Compound & Space group & Functional & Unscreened Drude ħω_p [eV] & Lowest of the three principal unscreened plasma energies [eV] & Energy of the lowest-lying plasmon [eV] & −Re(ε)/Im(ε) at a wavelength of 633 nm & α_s (opaque sample) [%] & Luminous transmittance of a 10 nm thick film [%] \\
\hline
Hf2NbN3 & C2/m, #12 & DFT (r2SCAN) & 6.65 & 5.53 & 16.55 & 1.6 & 23 & 33 \\